At the MPB, on r2SCAN with the gap of HSE06 level, Cs2S (dicesium sulfide) in P-3m1 shows a shortest wavelength at which a waveguide's dispersion is anomalous of 946 nm.